Simulation summary

alpha-molybdenum trioxide, r2SCAN+rVV10 optimized structure; RPA; cohesive energy per atom: 5.31 eV atom⁻¹; vs experiment: cohesive energy = 2136 kJ/mol (orthorhombic, atomization energy at 0 K)
manganese phosphorus trisulfide (MnPS3) (C2/m); DFT-r2SCAN; cohesive energy per atom: 3.76 eV atom⁻¹
BeBr2 (Ibam), on the r2SCAN+rVV10 structure; RPA; cohesive energy per atom: 3.07 eV atom⁻¹; vs experiment: cohesive energy = 220.1 kcal/mol
AgBiP2S6 (P-1); r2SCAN+rVV10; cohesive energy per atom: 3.48 eV atom⁻¹